1. tetragonal CuNbF₆ [P4₂/mcm]: DFT-HSE06 calculated minimum direct band gap 2.06 eV
2. orthorhombic HoAsS [Pnma]: DFT-r2SCAN As-site Vzz -30.3 ×10²¹ V/m², asymmetry parameter η of the As EFG tensor 0.16, As quadrupolar coupling magnitude 228 MHz, highest-frequency As NQR line 114 MHz, S-site Vzz -2.60 ×10²¹ V/m², asymmetry parameter η of the S EFG tensor 0.14
3. monoclinic Pd₃PtGe₂ [C2/c]: DFT-PBEsol (remark: doubtful: it relaxed to a cell whose proportions differ from the given one's by over 8%) V/N 15.4 Å³ per atom
4. rhombohedral CoGe(BO₃)₂ [R-3]: r2SCAN+U E_f -2.18 eV atom⁻¹